DFT results

| Crystal | Space group | Method | Result |
|---|---|---|---|
| Ba8Rh3S | R-3m | r2SCAN+rVV10 | energy above the convex hull 39 meV/atom; atomization energy per atom 3.72 eV atom⁻¹; DOS at EF 0.53 per eV per atom; band value of the electronic specific heat coefficient 15.0 mJ/(mol K²); ρ_calc 4.64 g/cm3 |
| Sr3Pd2Ge3 | Cmcm | r2SCAN | energy above the convex hull 101 meV/atom; atomization energy per atom 3.83 eV atom⁻¹; DOS at EF 0.70 per eV per atom; band value of the electronic specific heat coefficient 13.20 mJ/(mol K²); ρ_calc 5.92 g/cm3 |
| BaAgO2 | P4/mmm | r2SCAN | energy above the convex hull 0.0 meV/atom; atomization energy per atom 4.27 eV atom⁻¹; DOS at EF 0.15 per eV per atom; band value of the electronic specific heat coefficient 1.40 mJ/(mol K²); ρ_calc 6.87 g/cm3 |
| BaNiCo3O8 | R-3m | r2SCAN | energy above the convex hull 0.0 meV/atom; atomization energy per atom 4.91 eV atom⁻¹; DOS at EF 0.10 per eV per atom; band value of the electronic specific heat coefficient 3.0 mJ/(mol K²); ρ_calc 4.94 g/cm3 |
| Hf2Zr3Sb3 | P63/mcm | r2SCAN | energy above the convex hull 41 meV/atom; atomization energy per atom 5.35 eV atom⁻¹; DOS at EF 0.68 per eV per atom; band value of the electronic specific heat coefficient 12.80 mJ/(mol K²); ρ_calc 9.30 g/cm3; formation energy with SOC -0.675 eV atom⁻¹ |
| Pd6CuIn5 | Immm | r2SCAN | energy above the convex hull 24 meV/atom; atomization energy per atom 3.88 eV atom⁻¹; DOS at EF 0.36 per eV per atom; band value of the electronic specific heat coefficient 10.2 mJ/(mol K²); ρ_calc 10.55 g/cm3 |
| La6Mg2N | Fm-3m | r2SCAN | energy above the convex hull 46 meV/atom; atomization energy per atom 3.92 eV atom⁻¹; DOS at EF 0.87 per eV per atom; band value of the electronic specific heat coefficient 18.54 mJ/(mol K²); ρ_calc 5.23 g/cm3 |
| VPoS2 | C2/m | r2SCAN+rVV10 | energy above the convex hull 51 meV/atom; atomization energy per atom 4.14 eV atom⁻¹; DOS at EF 0.38 per eV per atom; band value of the electronic specific heat coefficient 3.60 mJ/(mol K²); ρ_calc 5.74 g/cm3; formation energy with SOC -0.765 eV atom⁻¹ |
| Y2CoNiSn4 | Pm | r2SCAN | energy above the convex hull 72 meV/atom; atomization energy per atom 4.30 eV atom⁻¹; DOS at EF 0.28 per eV per atom; band value of the electronic specific heat coefficient 5.36 mJ/(mol K²); ρ_calc 7.26 g/cm3; formation energy with SOC -0.468 eV atom⁻¹ |
| Sn5GeSe6 | C2/m | r2SCAN+rVV10 | energy above the convex hull 56 meV/atom; atomization energy per atom 3.52 eV atom⁻¹; DOS at EF 0.002 per eV per atom; band value of the electronic specific heat coefficient 0.05 mJ/(mol K²); ρ_calc 6.06 g/cm3; formation energy with SOC -0.374 eV atom⁻¹ |
| NdRh3B2 | P6/mmm | r2SCAN | energy above the convex hull 13 meV/atom; DOS at EF 0.46 per eV per atom; band value of the electronic specific heat coefficient 6.54 mJ/(mol K²); ρ_calc 9.78 g/cm3 |
| Sc3Ag2Al7 | R-3m | r2SCAN | energy above the convex hull 25 meV/atom; atomization energy per atom 3.98 eV atom⁻¹; DOS at EF 0.39 per eV per atom; band value of the electronic specific heat coefficient 11.0 mJ/(mol K²); ρ_calc 4.19 g/cm3 |
| Au3In4 | C2/m | r2SCAN | energy above the convex hull 1 meV/atom; atomization energy per atom 3.13 eV atom⁻¹; DOS at EF 0.36 per eV per atom; band value of the electronic specific heat coefficient 5.88 mJ/(mol K²); ρ_calc 10.87 g/cm3; formation energy with SOC -0.310 eV atom⁻¹ |
| La5In2Ga | Pbam | r2SCAN | energy above the convex hull 13 meV/atom; atomization energy per atom 3.95 eV atom⁻¹; DOS at EF 0.67 per eV per atom; band value of the electronic specific heat coefficient 12.72 mJ/(mol K²); ρ_calc 6.48 g/cm3 |
| Y8PtP3Se4 | R-3m | r2SCAN | energy above the convex hull 40 meV/atom; atomization energy per atom 5.61 eV atom⁻¹; DOS at EF 0.58 per eV per atom; band value of the electronic specific heat coefficient 21.9 mJ/(mol K²); ρ_calc 5.75 g/cm3; formation energy with SOC -1.924 eV atom⁻¹ |
| Ca5Pd6Ag | Immm | r2SCAN | energy above the convex hull 87 meV/atom; atomization energy per atom 3.73 eV atom⁻¹; DOS at EF 0.39 per eV per atom; band value of the electronic specific heat coefficient 11.0 mJ/(mol K²); ρ_calc 6.47 g/cm3 |
| CrNi2B4 | Immm | r2SCAN | energy above the convex hull 11 meV/atom; atomization energy per atom 5.66 eV atom⁻¹; DOS at EF 0.33 per eV per atom; band value of the electronic specific heat coefficient 5.39 mJ/(mol K²); ρ_calc 6.43 g/cm3 |
| HfMnAl5 | P4/mmm | r2SCAN | energy above the convex hull 66 meV/atom; atomization energy per atom 4.23 eV atom⁻¹; DOS at EF 0.27 per eV per atom; band value of the electronic specific heat coefficient 4.48 mJ/(mol K²); ρ_calc 5.27 g/cm3; formation energy with SOC -0.296 eV atom⁻¹ |
| Nb6Ni16Si7 | Fm-3m | r2SCAN | energy above the convex hull 0.0 meV/atom; atomization energy per atom 5.64 eV atom⁻¹; DOS at EF 0.63 per eV per atom; band value of the electronic specific heat coefficient 43.2 mJ/(mol K²); ρ_calc 8.07 g/cm3 |
| AgTe2Se | I4mm | r2SCAN+rVV10 | energy above the convex hull 39 meV/atom; atomization energy per atom 2.73 eV atom⁻¹; DOS at EF 0.28 per eV per atom; band value of the electronic specific heat coefficient 2.60 mJ/(mol K²); ρ_calc 7.15 g/cm3; formation energy with SOC -0.012 eV atom⁻¹ |
| ScCrCo2Sb2 | Pmn21 | r2SCAN | energy above the convex hull 90 meV/atom; atomization energy per atom 4.01 eV atom⁻¹; DOS at EF 0.48 per eV per atom; band value of the electronic specific heat coefficient 6.78 mJ/(mol K²); ρ_calc 7.13 g/cm3; formation energy with SOC -0.330 eV atom⁻¹ |
| YAu2In3 | Pmc21 | r2SCAN | energy above the convex hull 57 meV/atom; atomization energy per atom 3.56 eV atom⁻¹; DOS at EF 0.36 per eV per atom; band value of the electronic specific heat coefficient 5.16 mJ/(mol K²); ρ_calc 10.14 g/cm3; formation energy with SOC -0.551 eV atom⁻¹ |
| Y2InSe | Cmcm | r2SCAN+rVV10 | energy above the convex hull 0.0 meV/atom; atomization energy per atom 4.86 eV atom⁻¹; DOS at EF 0.44 per eV per atom; band value of the electronic specific heat coefficient 4.20 mJ/(mol K²); ρ_calc 6.00 g/cm3 |
| Ti3Te | I-4 | r2SCAN | energy above the convex hull 24 meV/atom; atomization energy per atom 4.50 eV atom⁻¹; DOS at EF 0.70 per eV per atom; band value of the electronic specific heat coefficient 6.60 mJ/(mol K²); ρ_calc 6.13 g/cm3; formation energy with SOC -0.413 eV atom⁻¹ |
| Sc3Mg7 | C2/m | r2SCAN | energy above the convex hull 8 meV/atom; atomization energy per atom 2.43 eV atom⁻¹; DOS at EF 0.70 per eV per atom; band value of the electronic specific heat coefficient 16.5 mJ/(mol K²); ρ_calc 2.22 g/cm3 |
| Y2Ni3 | Cmce | r2SCAN | energy above the convex hull 13 meV/atom; atomization energy per atom 4.80 eV atom⁻¹; DOS at EF 0.64 per eV per atom; band value of the electronic specific heat coefficient 7.55 mJ/(mol K²); ρ_calc 6.79 g/cm3 |
| Mn2Pd7Au2 | Imm2 | r2SCAN | energy above the convex hull 87 meV/atom; atomization energy per atom 4.04 eV atom⁻¹; DOS at EF 0.33 per eV per atom; band value of the electronic specific heat coefficient 8.5 mJ/(mol K²); ρ_calc 11.91 g/cm3; formation energy with SOC -0.224 eV atom⁻¹ |
| MgRuSb | P4/nmm | r2SCAN | energy above the convex hull 0.0 meV/atom; atomization energy per atom 3.88 eV atom⁻¹; DOS at EF 0.61 per eV per atom; band value of the electronic specific heat coefficient 4.29 mJ/(mol K²); ρ_calc 7.00 g/cm3; formation energy with SOC -0.360 eV atom⁻¹ |
| ScMgPdAg | F-43m | r2SCAN | energy above the convex hull 27 meV/atom; atomization energy per atom 3.71 eV atom⁻¹; DOS at EF 0.61 per eV per atom; band value of the electronic specific heat coefficient 5.72 mJ/(mol K²); ρ_calc 6.60 g/cm3 |
| MoMnCo6 | Pmm2 | r2SCAN | energy above the convex hull 185 meV/atom; atomization energy per atom 4.52 eV atom⁻¹; DOS at EF 0.83 per eV per atom; band value of the electronic specific heat coefficient 15.60 mJ/(mol K²); ρ_calc 9.07 g/cm3 |
| Y5GeS5 | C2/m | r2SCAN | energy above the convex hull 0.0 meV/atom; atomization energy per atom 5.73 eV atom⁻¹; DOS at EF 0.19 per eV per atom; band value of the electronic specific heat coefficient 4.8 mJ/(mol K²); ρ_calc 4.26 g/cm3 |
| YMg2Bi2 | P-3m1 | r2SCAN+rVV10 | energy above the convex hull 99 meV/atom; atomization energy per atom 3.13 eV atom⁻¹; DOS at EF 0.44 per eV per atom; band value of the electronic specific heat coefficient 5.15 mJ/(mol K²); ρ_calc 6.45 g/cm3; formation energy with SOC -0.481 eV atom⁻¹ |